MnFe2CoNi (Fmm2), -1% uniaxial strain along [010]; DFT (PBEsol); D(E) averaged from about 0.2 eV below to about 0.2 eV above EF: 1.217 states/eV per atom; spin polarisation near the Fermi level: 2.20 %; maximum local spin moment: 2.276 Bohr magnetons; strain energy Es: 0.481 meV/atom; uniaxial stress (+ tensile, − compressive): -1.410 GPa
h-BN (P63/mmc), vacancy of B next to a vacancy of N; r2SCAN meta-GGA (remark: the host may rearrange around v_B–v_N(-2); v_B can rearrange into a lower defect); binding energy ((V_B-V_N)′′ from V_B′′ + V_N^×, > 0 is attractive): 5.38 eV
Ta3Nb3C4 (No. 38); AM05; D(E) averaged from about 0.4 eV below to about 0.4 eV above EF: 0.421 states/eV per atom; formation energy referenced to the P4/mbm phases of Nb3C2 and Ta3C2: -1.963 meV/atom
Sc2RhPdGa4 (No. 38); r2SCAN meta-GGA; C44: 28.6 GPa; C55: 63.0 GPa; C66: 80.6 GPa
Ti3Mo2Pt (P4/mmm); r2SCAN meta-GGA; absorptive part of the interband relative permittivity at 3 eV: 17; absorptive part of the interband relative permittivity at 5 eV: 14
Cs3KLi2P2 (No. 6), +2.25% shear strain between [001] and [010]; DFT (PBEsol); softest optical mode frequency at q = 0 (negative if unstable): 39.78 cm^-1
BaSrMgZnN (Pmmm), 1 + 1 superlattice; HSE06 hybrid DFT; D(E) averaged from about 0.4 eV below to about 0.4 eV above EF: 0.568 states/eV per atom
Ac2C2I (No. 15); r²SCAN+rVV10; 400–700 nm absorption cross section per volume of a sphere in water in the small-particle limit: 28 μm²/μm³; 700–1350 nm absorption cross section per volume of a sphere in water in the small-particle limit: 6.2 μm²/μm³